trigonal NaGa3O2F6 [P-3m1, #164]
functional: r2SCAN shifted to the HSE06 gap
photon energy at which the direct absorption coefficient reaches 1 μm⁻¹: 6.82 eV
calculated absorption edge offset above Eg: 0.55 eV
photon energy at which the direct absorption coefficient reaches 10 μm⁻¹: 7.81 eV
α at 589 nm (direct transitions only): 0.00 per μm
ideal solar cell efficiency η (thickness L = 0.5 μm, direct absorption): 0.0 %

Mg3AgAu [C2/m]
functional: r2SCAN
hyperbolic bandwidth: 0.00 eV
mean imaginary dielectric constant ε₂ due to interband transitions at wavelengths of 800 to 2500 nm: 37

hexagonal Cs3AuO [P63/mmc, #194]
functional: EV93
average electronic part of the relative permittivity: 4.175
long-wavelength index of refraction (isotropic average): 2.043

trigonal KCeCu2P2 [P-3m1, #164]
functional: r2SCAN
occupied Cu 3d band center relative to the Fermi level: -3.27 eV
occupation n_3p per P atom: 4.2
occupied P 3p band center relative to the Fermi level: -3.03 eV

cubic Nb5W3 [Im-3m, #229]
functional: r2SCAN
shear modulus μ: 46 GPa
Young's modulus (Y): 130 GPa

MnPt (001) (P4/mmm) on top of Mo2B (001) (I4/mcm)
functional: r2SCAN+rVV10
work of separation per unit area: 4.41 J m⁻²
shortest film–substrate distance: 2.64 Å
work function of MnPt minus that of Mo2B: -0.321 eV

cubic Ba2GaNbO6 [Fm-3m, #225]
functional: r2SCAN
high-frequency dielectric constant: 4.71
ionic dielectric constant: 28.4
RI: 2.17
optical birefringence: 0.000
sub-gap reflectivity R: 0.136
αe: 17.3 Å³ per formula unit

monoclinic Ni3IrSb8 [P2/m, #10]
functional: r2SCAN
interband imaginary permittivity ε″ at 0.5 eV: 34
interband imaginary permittivity ε″ at 0.75 eV: 28
interband imaginary permittivity ε″ at 1 eV: 28
interband imaginary permittivity ε″ at 1.25 eV: 25
interband imaginary permittivity ε″ at 1.5 eV: 25
interband imaginary permittivity ε″ at 2 eV: 29

monoclinic LiN3 [C2/m, #12]
functional: BLYP
remark: from a calculation that gave no moduli
C11: 45.1 GPa
C12: 22.6 GPa
C13: 9.6 GPa
C33: 139 GPa
C44: 1.7 GPa
C66: 7.6 GPa

monoclinic Na2Zn2O3 [P21/c, #14], conduction electrons
functional: HSE06 + SOC
Seebeck coefficient (1e+18 cm⁻³ doping, 600 K): -434 μV K⁻¹
Seebeck coefficient (1e+19 cm⁻³ doping, 600 K): -241 μV K⁻¹
Seebeck coefficient (1e+20 cm⁻³ doping, 600 K): -87 μV K⁻¹

orthorhombic Au4Ga2Sn [Cmmm, #65]
functional: r2SCAN
DOS(EF) (with SOC): 0.36 per eV per atom

tetragonal La2RhPd3Sb4 [P-4m2, #115]
functional: r2SCAN
Fermi-level density of states: 0.41 per eV per atom

hexagonal Cr2GaC (0001) surface [P63/mmc, #194], Cr-terminated, with C beneath and, on the other side, Ga-terminated, with Cr beneath
functional: r2SCAN
averaged surface energy E_surf: 2.07 J m⁻²
average tensile surface stress (τ11 + τ22)/2: -0.3 N/m

monoclinic Cu5SnO4(BO3)2 [P21/c, #14]
functional: r2SCAN
hole effective mass at 2 degrees from the crystallographic a direction: 3.2 m_e
effective mass of holes in the b direction: 5.7 m_e
valence-band hole effective mass at an angle of 2° to the reciprocal axis c*: 6.8 m_e

Sr4PdTi3O12 [P-1]
functional: r2SCAN shifted to the HSE06 gap
calculated absorption edge offset above Eg: 0.34 eV
photon energy at which the direct absorption coefficient reaches 10 μm⁻¹: 3.07 eV
α at 589 nm (direct transitions only): 0.00 per μm
ideal solar cell efficiency η (thickness L = 0.5 μm, direct absorption): 9.9 %

triclinic C9H10NO9Sm [P-1, #2]
functional: HSE06
remark: 4f levels left out
calculated monolayer band gap: 3.94 eV